Simulation summary

Compound & Symmetry & Functional & Result \\
\hline
Ca5Ge3H & I4/mcm & DFT (r2SCAN) & unit cell volume 860.8 Å³; number of formula units Z 4 \\
Cu$_2$SeTe$_2$Zr & No. 12 & DFT (r2SCAN) & unit cell volume (24 atoms) 589.9 Å³ \\
Si3GeSn2 & Imm2 & DFT (PBEsol) & cell volume V (Z = 2) 297.5 Å³; volume per atom 24.80 Å³ \\
Fe$_3$Ga$_2$Mn$_3$ & No. 187 & DFT (r2SCAN) & unit cell volume (Z = 1) 106.6 Å³ \\